{"compound": "TlCoBr4", "space_group": "P-1", "method": "r2SCAN+U+rVV10", "E_hull [meV atom⁻¹]": 144, "N(EF) [per eV per atom]": 0.09, "γ_band [mJ/(mol K²)]": 1.32, "density [g/cm3]": 4.96, "formation energy with SOC [eV per atom]": -0.532}
{"compound": "Y2V2Ge2C", "space_group": "I4/mmm", "method": "r2SCAN", "E_hull [meV atom⁻¹]": 7, "E_coh [eV per atom]": 5.50, "N(EF) [per eV per atom]": 0.55, "γ_band [mJ/(mol K²)]": 9.10, "density [g/cm3]": 5.90}
{"compound": "Zr6MnTe2", "space_group": "P-62m", "method": "r2SCAN", "E_hull [meV atom⁻¹]": 0.0, "E_coh [eV per atom]": 5.20, "N(EF) [per eV per atom]": 0.59, "γ_band [mJ/(mol K²)]": 12.42, "density [g/cm3]": 7.32, "formation energy with SOC [eV per atom]": -0.542}
{"compound": "V2Mn3Ga3", "space_group": "Immm", "method": "r2SCAN", "E_hull [meV atom⁻¹]": 32, "E_coh [eV per atom]": 3.72, "N(EF) [per eV per atom]": 0.32, "γ_band [mJ/(mol K²)]": 6.00, "density [g/cm3]": 7.01}
{"compound": "La5Pd2O12", "space_group": "C2/m", "method": "r2SCAN", "E_hull [meV atom⁻¹]": 0.0, "E_coh [eV per atom]": 5.90, "N(EF) [per eV per atom]": 0.38, "γ_band [mJ/(mol K²)]": 17.3, "density [g/cm3]": 6.27}
{"compound": "LaRhIn", "space_group": "P21/m", "method": "r2SCAN", "E_hull [meV atom⁻¹]": 8, "E_coh [eV per atom]": 4.74, "N(EF) [per eV per atom]": 0.62, "γ_band [mJ/(mol K²)]": 4.38, "density [g/cm3]": 8.50}
{"compound": "Pd6AgAl", "space_group": "P4/mmm", "method": "r2SCAN", "E_hull [meV atom⁻¹]": 43, "E_coh [eV per atom]": 4.21, "N(EF) [per eV per atom]": 0.93, "γ_band [mJ/(mol K²)]": 17.60, "density [g/cm3]": 10.72}
{"compound": "BaCa2Ag2In2", "space_group": "R-3m", "method": "r2SCAN", "E_hull [meV atom⁻¹]": 78, "E_coh [eV per atom]": 2.78, "N(EF) [per eV per atom]": 0.93, "γ_band [mJ/(mol K²)]": 15.26, "density [g/cm3]": 5.03}
{"compound": "La6In2CN", "space_group": "Fm-3m", "method": "r2SCAN", "E_hull [meV atom⁻¹]": 0.0, "E_coh [eV per atom]": 4.83, "N(EF) [per eV per atom]": 0.46, "γ_band [mJ/(mol K²)]": 10.8, "density [g/cm3]": 6.42}
{"compound": "MnNiRhAl", "space_group": "F-43m", "method": "r2SCAN", "E_hull [meV atom⁻¹]": 51, "E_coh [eV per atom]": 4.91, "N(EF) [per eV per atom]": 0.25, "γ_band [mJ/(mol K²)]": 2.36, "density [g/cm3]": 7.83}
{"compound": "ZrAu2Zn6", "space_group": "C2/m", "method": "r2SCAN", "E_hull [meV atom⁻¹]": 65, "E_coh [eV per atom]": 2.59, "N(EF) [per eV per atom]": 0.30, "γ_band [mJ/(mol K²)]": 6.48, "density [g/cm3]": 10.26, "formation energy with SOC [eV per atom]": -0.227}
{"compound": "LaMgNi2", "space_group": "Pnma", "method": "r2SCAN", "E_hull [meV atom⁻¹]": 35, "E_coh [eV per atom]": 3.94, "N(EF) [per eV per atom]": 0.65, "γ_band [mJ/(mol K²)]": 6.08, "density [g/cm3]": 5.98}
{"compound": "Sr2Ca2In2N", "space_group": "I41/amd", "method": "r2SCAN", "E_hull [meV atom⁻¹]": 10, "E_coh [eV per atom]": 3.19, "N(EF) [per eV per atom]": 0.31, "γ_band [mJ/(mol K²)]": 5.18, "density [g/cm3]": 4.30}
{"compound": "W2Fe5SiB2", "space_group": "P4/mbm", "method": "r2SCAN", "E_hull [meV atom⁻¹]": 121, "E_coh [eV per atom]": 5.79, "N(EF) [per eV per atom]": 0.59, "γ_band [mJ/(mol K²)]": 14.0, "density [g/cm3]": 11.26, "formation energy with SOC [eV per atom]": -0.153}
{"compound": "Ca2Mg2In2N", "space_group": "I41/amd", "method": "r2SCAN", "E_hull [meV atom⁻¹]": 42, "E_coh [eV per atom]": 3.08, "N(EF) [per eV per atom]": 0.21, "γ_band [mJ/(mol K²)]": 3.50, "density [g/cm3]": 4.12}
{"compound": "V2Au3", "space_group": "P4/nmm", "method": "r2SCAN", "E_hull [meV atom⁻¹]": 33, "E_coh [eV per atom]": 4.05, "N(EF) [per eV per atom]": 0.50, "γ_band [mJ/(mol K²)]": 5.85, "density [g/cm3]": 14, "formation energy with SOC [eV per atom]": -0.153}